DFT results

1. Ti3O3N2 [Cm]: DFT (r2SCAN) maximum Pockels coefficient r_max 7.21 pm/V, maximum electro-optic figure of merit n³r 158 pm/V, maximum n³r/ε with ε along the applied field 3.50 pm/V
2. Rh5Pt [P4/mmm]: DFT (r2SCAN) wavelength at the reflectance minimum 400 nm, reflectance at the dip 74 %
3. Y2Co3AlGe4 [P-4m2]: DFT (r2SCAN) logarithmic volume derivative of the magnetic moment 3.00, bulk modulus 119 GPa
4. Sr2ZrPt4Ga3 [P-4m2]: DFT (r2SCAN) cell volume per atom 20 Å^3/atom
5. KTi(SO4)2·H2O [P21/m]: r2SCAN+U formation energy relative to the convex hull 4 meV/atom, density ρ 2.74 g/cm^3
6. RbKAgSb [P21/m]: r2SCAN+rVV10 ⟨V_Bader⟩(Rb) 30.9 Å^3, ⟨V_Bader⟩(K) 24.3 Å^3, ⟨V_Bader⟩(Ag) 33.4 Å^3, ⟨V_Bader⟩(Sb) 51.4 Å^3
7. orthorhombic MgAlB14, at T = 600 K: DFT (r2SCAN) wavenumber below which vibrational modes carry 50% of the heat current 201 cm^-1, wavenumber below which vibrational modes carry 90% of the heat current 565 cm^-1
8. Ti5NbGa3 [P63/mcm]: DFT (r2SCAN) 3d orbital population per Ti atom (occupied states) 2.9, centre of gravity of the occupied Ti 3d states with respect to the Fermi energy -1.38 eV, 4d orbital population per Nb atom (occupied states) 4.3, centre of gravity of the occupied Nb 4d states with respect to the Fermi energy -1.84 eV, 4s orbital population per Ga atom (occupied states) 1.2, centre of gravity of the occupied Ga 4s states with respect to the Fermi energy -6.85 eV
9. B2 PdCu [Pm-3m]: DFT (r2SCAN) incompressibility 174 GPa
10. W3MoO12 [I4mm], at a pressure of 9 GPa: hybrid DFT (HSE06) calculated minimum vertical band gap 1.527 eV
11. AgCuCdSiS4 [I-4], self-localized electron: DFT (r2SCAN) (remark: no self-trapped carrier was found) self-trapping energy 0.00 eV
12. LiBi3O4At2 [Amm2]: r2SCAN shifted to the HSE06 gap n (E ∥ a, λ = 589 nm) 2.92, n_b(589 nm) 2.94, index of refraction along c at a wavelength of 589 nm 2.66